orthorhombic BiN2F5 [Immm, No. 71], +3.6% shear strain between [010] and [100]; PET-OMAD-S+D3(BJ) (machine-learned potential); lowest ω_opt(Γ) (< 0 if imaginary) 31.57 cm⁻¹